Simulation summary

Na2MnIn2O6 (C2/m)
functional: r2SCAN+U shifted to the HSE06 gap
optical absorption edge at 1 μm⁻¹ (direct transitions only): 3.89 eV
computed excess of the optical onset over the energy gap: 0.19 eV
optical absorption edge at 10 μm⁻¹ (direct transitions only): 4.22 eV
absorption coefficient at 589 nm from direct transitions: 0.00 per μm
η_max of an ideal 0.5 μm thick solar cell (direct transitions only): 0.2 %

C₂₀H₂₈CuN₁₀O₈ (P1̄, no. 2)
functional: r2SCAN+rVV10 shifted to the HSE06 gap
optical absorption edge at 1 μm⁻¹ (direct transitions only): 5.75 eV
computed excess of the optical onset over the energy gap: 1.50 eV
optical absorption edge at 10 μm⁻¹ (direct transitions only): 6.09 eV
absorption coefficient at 589 nm from direct transitions: 0.00 per μm
η_max of an ideal 0.5 μm thick solar cell (direct transitions only): 0.0 %

MgZnNI (Pnma, no. 62)
functional: r2SCAN shifted to the HSE06 gap
optical absorption edge at 1 μm⁻¹ (direct transitions only): 3.89 eV
computed excess of the optical onset over the energy gap: 0.27 eV
optical absorption edge at 10 μm⁻¹ (direct transitions only): 4.68 eV
absorption coefficient at 589 nm from direct transitions: 0.00 per μm
η_max of an ideal 0.5 μm thick solar cell (direct transitions only): 0.2 %

C₁₃H₁₂ClNO₂ (P1̄, no. 2)
functional: r2SCAN+rVV10 shifted to the HSE06 gap
optical absorption edge at 1 μm⁻¹ (direct transitions only): 3.81 eV
computed excess of the optical onset over the energy gap: 0.04 eV
optical absorption edge at 10 μm⁻¹ (direct transitions only): 3.97 eV
absorption coefficient at 589 nm from direct transitions: 0.00 per μm
η_max of an ideal 0.5 μm thick solar cell (direct transitions only): 0.2 %